First-principles data

* ordered MgSiAs1.5P0.5 in No. 5: diffusion Monte Carlo on cohesion (with LDA's fixed nodes) atomisation energy per atom calculated with diffusion QMC 3.52 eV/atom
* rock-salt CsF in Fm-3m: diffusion Monte Carlo on cohesion (with LDA's fixed nodes) atomisation energy per atom calculated with diffusion QMC 3.67 eV/atom; vs measured: cohesive energy 3.56 eV per atom